DFT results

Calculations on monolayer α-In₂Se₃ (octahedral In down) on a Mo(100) electrode with r2SCAN+rVV10 (remark: the sheet didn't stay whole) yield an unrelaxed separation energy per unit area of 4.935 J/m2, a monolayer–substrate separation of 1.753 Å, a contact work function of 3.939 eV and a ΔE_vac on adding the sheet of 0.947 eV.

With r2SCAN+rVV10, we obtain for monolayer GaTe on a Fe(110) electrode an unrelaxed separation energy per unit area of 1.221 J/m2, a monolayer–substrate separation of 2.43 Å, a contact work function of 5.034 eV and a ΔE_vac on adding the sheet of -0.854 eV.

Calculations on monolayer MoSe₂ on a Ru(101̄1) electrode with r2SCAN+rVV10 yield an unrelaxed separation energy per unit area of 1.490 J/m2, a monolayer–substrate separation of 2.269 Å, a contact work function of 5.076 eV and a ΔE_vac on adding the sheet of -0.493 eV.

With r2SCAN+rVV10, we obtain for monolayer PbI₂ on a Nb(100) electrode (remark: the sheet didn't stay whole) an unrelaxed separation energy per unit area of 2.194 J/m2, a monolayer–substrate separation of 2.219 Å, a contact work function of 3.669 eV and a ΔE_vac on adding the sheet of 0.727 eV.

Calculations on monolayer TiS₃ on a RhTe₂ electrode with r2SCAN+rVV10 yield an unrelaxed separation energy per unit area of 0.354 J/m2, a monolayer–substrate separation of 3.24 Å, a contact work function of 5.17 eV and a ΔE_vac on adding the sheet of 0.0330 eV.

With r2SCAN+rVV10, we obtain for monolayer phosphorene on a Pt(111) electrode (remark: the sheet didn't stay whole) an unrelaxed separation energy per unit area of 3.18 J/m2, a monolayer–substrate separation of 2.04 Å, a contact work function of 5.85 eV and a ΔE_vac on adding the sheet of -1.35 eV.

Calculations on monolayer GeSe on a PdTe₂ electrode with r2SCAN+rVV10 yield an unrelaxed separation energy per unit area of 0.387 J/m2, a monolayer–substrate separation of 3.223 Å, a contact work function of 4.789 eV and a ΔE_vac on adding the sheet of -0.153 eV.

With r2SCAN+rVV10, we obtain for monolayer PdSe₂ on a RuO₂(110) electrode an unrelaxed separation energy per unit area of 0.637 J/m2, a monolayer–substrate separation of 1.92 Å, a contact work function of 5.52 eV and a ΔE_vac on adding the sheet of -0.428 eV.

With r2SCAN+rVV10, we obtain for monolayer BiOI on Ni(100) an unrelaxed separation energy per unit area of 0.842 J/m2, a monolayer–substrate separation of 2.34 Å, a contact work function of 5.04 eV and a ΔE_vac on adding the sheet of -0.760 eV.

Calculations on monolayer WSe2 on TiS2 with r2SCAN+rVV10 yield an unrelaxed separation energy per unit area of 0.301 J/m2, a monolayer–substrate separation of 3.333 Å, a contact work function of 5.932 eV and a ΔE_vac on adding the sheet of -0.569 eV.

Calculations on monolayer SnSe2 on Ga(010) with r2SCAN+rVV10 (remark: the sheet didn't stay whole) yield an unrelaxed separation energy per unit area of 3.785 J/m2, a monolayer–substrate separation of 1.73 Å, a contact work function of 4.820 eV and a ΔE_vac on adding the sheet of 0.605 eV.

Calculations on monolayer WSe₂ on a HfTe₂ electrode with r2SCAN+rVV10 yield an unrelaxed separation energy per unit area of 0.265 J/m2, a monolayer–substrate separation of 3.61 Å, a contact work function of 4.88 eV and a ΔE_vac on adding the sheet of -0.0545 eV.